formula, space group, theory, result
Nd2ReO5, "I4/m, no. 87", r2SCAN, unit cell volume 460.5 Å³; number of atoms in the cell 32
Ga-jadeite (NaGaSi2O6), -, PBE, volume of the unit cell 436.0 Å³; number of formula units Z 4
BaSrCaTeO6, "Cm, no. 8", PBEsol, unit-cell volume (Z = 2) 285.5 Å³; volume per atom 14.27 Å³
Pd3Au5, "P-6m2, no. 187", r2SCAN, unit cell volume (Z = 1) 132.4 Å³
Nb3Zn4Al3, "Cmmm, no. 65", r2SCAN, volume of the unit cell (20 atoms) 308.4 Å³; volume per atom 15.42 Å³
Ta8W, I4/mmm, r2SCAN, unit-cell volume 319.9 Å³; number of formula units Z 2; volume per atom 17.77 Å³
GaSb3O6, "P-1, no. 2", r2SCAN+rVV10, conventional cell volume 331.4 Å³; number of formula units Z 2; volume per atom 16.57 Å³
Rb3CoH6, "Fm-3m, no. 225", MACE-MPA-0 (machine-learned potential), cell volume 601.1 Å³; number of atoms in the cell 40
Mg2CoAl, "P6_3/mmc, no. 194", MS-PBEl, conventional cell volume (8 atoms) 134.3 Å³; volume per atom 16.78 Å³
La5CoSn, "P4/mmm, no. 123", r2SCAN, unit cell volume 206.7 Å³; number of formula units Z 1
Cu3Sb, "Fm-3m, no. 225", LDA, unit cell volume (Z = 4) 224.2 Å³; volume per atom 14.01 Å³
Ba2SrFeMo2O9, "P4mm, no. 99", r2SCAN, unit-cell volume 196.3 Å³; number of atoms in the cell 15
Re2FeB, P63/mmc, r2SCAN, volume of the unit cell 99.68 Å³; number of atoms in the cell 8; volume per atom 12.46 Å³
KRhUS3, "Cmcm, no. 63", r2SCAN, cell volume V (Z = 4) 550.1 Å³
CsNa2P, Pmmn, PBEsol, volume of the conventional unit cell 247.9 Å³; number of atoms in the cell 8
GeO2, Fddd, PBE, unit-cell volume 824.0 Å³; number of formula units Z 16
K2AuTaO4, "P4/mmm, no. 123", r2SCAN, volume of the unit cell 126.5 Å³; number of atoms in the cell 8
CaPtO3, "Cmcm, no. 63", r2SCAN, unit cell volume (Z = 4) 228.4 Å³
SnGeO4, "P-42_1m, no. 113", PET-MAD-S 1.6+D3(BJ) (machine-learned potential), volume of the unit cell (12 atoms) 127.0 Å³
cubic perovskite AlBiO3, Pm-3m, r2SCAN+SOC, unit cell volume (Z = 1) 53.19 Å³
Ru3Ga, "Fm-3m, no. 225", PBEsol, unit-cell volume 218.6 Å³; number of formula units Z 4
Lu2NiGe6, "C2/m, no. 12", r2SCAN, volume of the conventional unit cell (Z = 4) 656.3 Å³; volume per atom 18.23 Å³
Lu5Sn3, P63/mcm, vdW-DF-cx, cell volume (Z = 2) 407.7 Å³
Mn3Pd2PtNi6, "C2/m, no. 12", r2SCAN+rVV10, cell volume 296.4 Å³; number of formula units Z 2